Calculated properties

Crystal; Symmetry; Method; Remark; Result
ZnIn₂SnSb₄; I4̄2m; r²SCAN with spin–orbit coupling; The undoped crystal's own electrons and holes change the coefficient by 10 μV/K or more up to 10¹⁹ per cm³ at 300 K, up to 10¹⁹ at 600 K and up to 10²⁰ at 900 K, and the second set's often at heavier doping and lower temperature too. Those values, of which some even have their sign reversed, hang on the gap, and on giving electrons and holes the same relaxation time. r2SCAN usually makes a gap too narrow. HSE06 gives these bands a gap of 0.22 eV; "intrinsic conductivity per unit relaxation time (σ/τ) at T = 300 K 0.33 ×10¹⁸ per Ω m s; intrinsic conductivity per unit relaxation time (σ/τ) at T = 600 K 1.2 ×10¹⁸ per Ω m s; intrinsic conductivity per unit relaxation time (σ/τ) at T = 900 K 2.8 ×10¹⁸ per Ω m s"
CaZnLaAg; P4mm; HSE06 hybrid DFT; -; calculated energy band gap 0.00 eV